{"formula": "monoclinic V2CrGa2", "sg": "C2/m, No. 12", "xc": "r2SCAN meta-GGA", "total magnetic moment per formula unit [μB]": 0.00}